Hf2IrGa2 (space group No. 128) / r²SCAN / interband ε2 at 0.5 eV: 22 / interband ε2 at 0.75 eV: 22 / interband ε2 at 1 eV: 22 / interband ε2 at 1.25 eV: 25 / interband ε2 at 1.5 eV: 26 / interband ε2 at 2 eV: 22
YZr2Rh2 (space group No. 139) / r²SCAN / mean interband ε″ (800–2500 nm): 27
Sc3Au4Si2 (space group No. 12) / r²SCAN / Drude plasma energy ħΩ_p: 3.46 eV / square root of the mean-square Fermi velocity: 4.73 ×10⁵ m/s / figure of merit ρ0λ: 20.7 ×10⁻¹⁶ Ω m² / ħω_p,min: 3.12 eV / ωp,max: 3.67 eV / resistivity × MFP along the best axis: 18.0 ×10⁻¹⁶ Ω m²
PtSSe (space group C2/m), sheet, 1 layer / HSE06+D3 / calculated minimum direct band gap: 2.360 eV
Ba2SrIn2AsP3 (space group Cm) / r²SCAN / mean atomic volume: 28.9 Å³ per atom
CuAlGeS4 (space group No. 82), holes / r²SCAN + SOC / S at carrier concentration 1e+18 cm⁻³ and T = 300 K: 783 uV/K / S at carrier concentration 1e+19 cm⁻³ and T = 300 K: 585 uV/K / S at carrier concentration 1e+20 cm⁻³ and T = 300 K: 387 uV/K / S at carrier concentration 1e+21 cm⁻³ and T = 300 K: 192 uV/K
film of P4/nmm LaCuOSe (100) on Cmce LaOS (201) / r²SCAN+rVV10 with HSE06 band edges / valence band offset of the film with respect to the substrate: 0.213 eV / conduction band offset of the film with respect to the substrate: 0.324 eV
SbTeS (space group No. 12) / optB86b-vdW / heat of formation: -0.16 eV/atom
SrMg2PtIn (space group No. 107) / r²SCAN / electron occupation of the 5d subshell per platinum atom: 9.5 / mean energy of the filled platinum 5d states measured from the Fermi level: -3.08 eV / electron occupation of the 5s subshell per indium atom: 1.6 / mean energy of the filled indium 5s states measured from the Fermi level: -5.53 eV / electron occupation of the 5p subshell per indium atom: 3.0 / mean energy of the filled indium 5p states measured from the Fermi level: -1.86 eV
Sc2NiRh5B2 (space group No. 127) / r²SCAN / N(EF): 0.47 per eV per atom
NbPtAl2 (space group P4/mmm) / HISS / lowest ω_opt(Γ) (< 0 if imaginary): 100.0 cm⁻¹
Rb2KNpO5 (space group Immm) / r²SCAN / heat of formation: -2.38 eV/atom